Calculated properties

According to DFT (r2SCAN), PdPtAuBi (F-43m, #216) has an average QTAIM atomic volume of Pd of 16.6 Å3, an average QTAIM atomic volume of Pt of 19.4 Å3, an average QTAIM atomic volume of Au of 18.8 Å3 and an average QTAIM atomic volume of Bi of 18.8 Å3.
At the DFT (r2SCAN) level, EuNi2P2 (I4/mmm, #139) shows an average QTAIM atomic volume of Eu of 16.6 Å3, an average QTAIM atomic volume of Ni of 11.6 Å3 and an average QTAIM atomic volume of P of 16.7 Å3.
At the DFT (r2SCAN) level, SrLaPd4 (F-43m) shows an average QTAIM atomic volume of Sr of 17.2 Å3, an average QTAIM atomic volume of La of 21.7 Å3 and an average QTAIM atomic volume of Pd of 20.4 Å3.
According to DFT (r2SCAN), CaBe2Ge2-type PrNi2As2 has an average QTAIM atomic volume of Pr of 19.2 Å3, an average QTAIM atomic volume of Ni of 13.1 Å3 and an average QTAIM atomic volume of As of 19.1 Å3.
According to r²SCAN+U, V3O5F (P21, #4) has an average QTAIM atomic volume of V of 7.3 Å3, an average QTAIM atomic volume of O of 11.8 Å3 and an average QTAIM atomic volume of F of 11.0 Å3.
At the DFT (r2SCAN) level, Sr5Mg19Si12 (P-62m, #189) shows an average QTAIM atomic volume of Sr of 20.6 Å3, an average QTAIM atomic volume of Mg of 7.2 Å3 and an average QTAIM atomic volume of Si of 46.5 Å3.
According to r²SCAN+U, V3(PO4)2 (P21/c) has an average QTAIM atomic volume of V of 12.0 Å3, an average QTAIM atomic volume of P of 2.8 Å3 and an average QTAIM atomic volume of O of 15.5 Å3.
According to DFT (r2SCAN), Bi2ScO6 (P321, #150) has an average QTAIM atomic volume of Bi of 14.2 Å3, an average QTAIM atomic volume of Sc of 8.3 Å3 and an average QTAIM atomic volume of O of 14.0 Å3.
At the DFT (r2SCAN) level, Ti2RhPtAl2 (P-6m2) shows an average QTAIM atomic volume of Ti of 10.5 Å3, an average QTAIM atomic volume of Rh of 25.6 Å3, an average QTAIM atomic volume of Pt of 28.3 Å3 and an average QTAIM atomic volume of Al of 7.5 Å3.
According to r²SCAN+rVV10, RbBeI3 (C2/m, #12) has an average QTAIM atomic volume of Rb of 30.9 Å3, an average QTAIM atomic volume of Be of 2.6 Å3 and an average QTAIM atomic volume of I of 51.3 Å3.
According to r²SCAN+rVV10, K4CdBi2 (C2221, #20) has an average QTAIM atomic volume of K of 26.6 Å3, an average QTAIM atomic volume of Cd of 44.3 Å3 and an average QTAIM atomic volume of Bi of 69.8 Å3.
According to DFT (r2SCAN), ScFe2Ge2 (Pbcm) has an average QTAIM atomic volume of Sc of 10.6 Å3, an average QTAIM atomic volume of Fe of 13.3 Å3 and an average QTAIM atomic volume of Ge of 17.6 Å3.